DFT results

According to r²SCAN, orthorhombic Cu3PtY4 (Pmm2, No. 25) has an interband contribution to ε_2 at 3 eV of 7.5 and an interband contribution to ε_2 at 5 eV of 5.9.
According to r2SCAN+rVV10, a fcc Pd(111)/hexagonal MoS2(0001) stack has a shortest nearest-neighbor distance across the interface of 2.38 Å and an interface dipole barrier of 0.212 eV.
At the r2SCAN+U+rVV10 level, cubic C3H3LiMnO6 (P2_13, No. 198) shows a nearest-neighbour bond length d(H–C) of 1.11 Å, a nearest-neighbour bond length d(C–O) of 1.25 Å, a nearest-neighbour bond length d(Li–O) of 2.04 Å and a nearest-neighbour bond length d(Mn–O) of 2.17 Å.
According to r2SCAN+U, orthorhombic potassium manganese trifluoride (Pnma, No. 62) has a net spin moment of 0.00 μB per atom.
At the r2SCAN+rVV10 with HSE06 band edges level, a Li substitutional on Ca (LiCa) in monoclinic AgAcCaTe3 (P2_1/m, No. 11) (in the growth that favours it most) shows a formation energy at the VBM for charge state 0 of 0.99 eV and a formation energy at the VBM for charge state -1 of 1.03 eV.
At the PBEsol+DMFT at 600 K with a fixed double counting, paramagnetic level, trigonal AlFe8Ta2Ti (P3m1, No. 156) shows a paramagnetic DMFT band gap of 0.0 eV, a DMFT quasiparticle mass enhancement m*/m_b of 1.94, an electronic specific heat coefficient γ per formula unit from dynamical mean-field theory of 101.1 mJ/(mol K²), a largest equal-time local moment ⟨m_z²⟩^(1/2) from dynamical mean-field theory (DMFT) of 1.97 μB and a largest long-time local moment (z component, paramagnetic DMFT) of 0.81 μB.
At the r²SCAN level, monoclinic Ni2Ce3Si4 (C2/m, No. 12) shows a net spin moment of 0.00 μB per atom.
According to HSE06, La on Ca's site next to Na on Ca's site in CaF2 (Fm-3m) has a (0/1+) CTL above the VBM of 0.82 eV, a (0/1+) CTL below the CBM of 8.63 eV, a (1−/0) CTL above the VBM of 9.10 eV and a (1−/0) CTL below the CBM of 0.35 eV.
According to r²SCAN, L12 SnNi3 (Pm-3m, No. 221) (-1% biaxial strain in the (001) plane) has a density ρ of 9.824 g/cc, an average nearest-neighbour interatomic distance of 2.584 Å, a shortest bond length from Ni to its first coordination sphere of 2.584 Å, a longest Ni–X distance (X = first-shell neighbor) of 2.611 Å and a strain along the (001) plane normal of 1.067 %.
At the r2SCAN+rVV10 level, TiN(001) on ZrO2(100) (polar orthorhombic hafnia structure) (remark: this method failed a lab check: a work of adhesion's change between two substrates) shows a reversible work per unit area to separate the interface into two free surfaces of 1.76 J/m², a W_adh (upper limit 2 × metal surface energy) of 1.76 J/m² and a wetting angle θ of 91 deg.
According to HSE06, rhombohedral scandia (Sc2O3) (R-3c, No. 167) has a formation energy of -3.70 eV atom⁻¹. As measured, Sc2O3 (Mn2O3 type, Ia-3) has a formation enthalpy of -1908.6 kJ/mol (298 K).
At the r²SCAN level, orthorhombic PdNbSi (Pnma, No. 62) shows a ρλ product along the least favorable axis of 21.7 ×10⁻¹⁶ Ω m².
At the HSE06 level, Te8S (C2) shows a calculated electronic band gap of 0.76 eV.
According to r²SCAN, orthorhombic scandium tantalate (ScTaO4) (Pnc2, No. 30) (at 600 K) has a wavenumber below which vibrational modes carry 50% of the heat current of 67 cm⁻¹ and a wavenumber below which vibrational modes carry 90% of the heat current of 237 cm⁻¹.
At the r²SCAN level, orthorhombic cobalt digermanide (CoGe2) (Cmce, No. 64) shows a λ_ep of 0.23, a percentage of the electron-phonon coupling constant λ from the three lowest branches of 14 %, a critical temperature for superconductivity of 0.00 K, a superconducting Tc from anisotropic theory of 0.00 K, an electronic heat capacity coefficient renormalised by electron-phonon coupling of 2.9 mJ/(K² mol of formula units) and a D(E_F) including both spins of 0.34 per eV per atom.
According to r2SCAN+U, monoclinic WNiDyNaO6(001) (P2_1, No. 4) (outermost layer half a plane of Na2O2, subsurface 2 O) has a vertical relaxation of surface oxygen (negative towards the centre of the slab) of 0.01 Å and a vertical relaxation of surface sodium (negative towards the centre of the slab) of -0.20 Å.
According to r²SCAN, LaCuGa (Pnma) has a real dielectric function ε_1(633 nm) of -0.05 and an imaginary permittivity ε″ at 633 nm of 21.
At the GGA-PBEsol level, trigonal PtNiSb2 (P-3m1, No. 164) shows a softest optical mode frequency at q = 0 (negative if unstable) of 83.43 cm⁻¹.
At the r²SCAN level, tetragonal dimolybdenum boride (+1% biaxial strain in the (001) plane, other dimensions held) shows a density of states within about 0.2 eV of the Fermi energy of 0.671 states/eV per atom, a ΔE vs. the undeformed cell of 5.178 meV per atom and a direction-averaged in-plane stress σ_ip (positive for tension) of 6.652 GPa.
At the LDA level, Ti4Ru3In (P4/mmm) shows a density of states within about 0.2 eV of the Fermi energy of 0.532 states/eV per atom.
According to MS-PBEl, tetragonal Ni4Pd3Co (P4/mmm, No. 123) has a density of states within about 0.2 eV of the Fermi energy of 1.039 states/eV per atom, a spin polarisation in the vicinity of the Fermi level of -66.73 % and a max. atomic spin moment m_s of 1.990 μB.
At the r²SCAN level, Rb2CaNp3O12 (C2/m) shows a volume magnetization μ_0M of 0.035 T and a spin polarization at E_F of 100 %.
According to r2SCAN+rVV10, monoclinic Ca2O2F2 (C2/m, No. 12) has a density ρ of 3.22 g/cc, a decomposition energy ΔE_d (compound minus competing phases) of 7 meV per atom and a cohesive energy E_c of 5.23 eV atom⁻¹.
According to HSE06, In5AlP6 (Pm) (+2.25% biaxial strain in the (010) plane) has a calculated minimum direct energy gap of 1.372 eV, a hole effective mass (harmonic mean over directions) of 0.211 m₀, a ΔE vs. the undeformed cell of 10.89 meV per atom and a direction-averaged in-plane stress σ_ip (positive for tension) of 3.121 GPa.